Calculated properties

Sn2ZrHfO8 (P-1) (1 + 1 superlattice) was studied in DFT (PBEsol), where its orientationally averaged effective hole mass (harmonic average) equals 1.813 m_e.